DFT results

1. Ir₂SrP₂ (space group P3₂21, #154), at 300 K: r2SCAN meta-GGA phonon frequency below which 50% of the heat is carried 50 cm⁻¹, phonon frequency below which 90% of the heat is carried 101 cm⁻¹
2. IrMoVSi (space group F4̄3m, #216): HSE06 hybrid DFT calculated band gap including spin-orbit coupling 0.00 eV
3. monoclinic BiVO₄(010) grown on MgSc₂S₄(100): r2SCAN+rVV10 work of separation 1.18 J m⁻², shortest film–substrate distance 1.96 Å, dipole-induced potential shift at the interface -1.32 eV
4. CsTeSe₃ (space group P2₁/c, #14): r2SCAN+rVV10 second-order elastic constant C11 31.3 GPa, second-order elastic constant C12 10.8 GPa, second-order elastic constant C13 16.4 GPa, second-order elastic constant C22 40.4 GPa, second-order elastic constant C23 10.9 GPa, second-order elastic constant C33 22.5 GPa